Computed values

Compound  Symmetry  Theory  Result
nantokite (copper monochloride)  -  r2SCANh  volume of the unit cell 155.3 Å³; number of atoms in the cell 8; volume per atom 19.41 Å³
orthorhombic CrVN$_{2}$  #25  PET-OMat-S (machine-learned potential)  cell volume V 33.14 Å³; number of formula units Z 1
TaV3Cu4  Pmm2  r2SCAN meta-GGA  unit cell volume (Z = 1) 105.3 Å³
trigonal TiAs$_{2}$O$_{6}$F$_{2}$  #164  HSE06+D3  unit cell volume (Z = 1) 156.6 Å³
rhombohedral AgAu  #166  GGA-PBEsol  unit cell volume (hexagonal axes, 6 atoms) 100.8 Å³
LiNbO3  Amm2  r2SCAN meta-GGA  unit cell volume 127.5 Å³; number of formula units Z 2
monoclinic ReNb$_{7}$Ta$_{7}$RhO$_{40}$  #8  r2SCANh  unit cell volume (112 atoms) 1972 Å³
orthorhombic Ti$_{2}$LaKO$_{6}$  #25  SevenNet-l3i5 (machine-learned potential)  unit-cell volume 123.5 Å³; number of formula units Z 1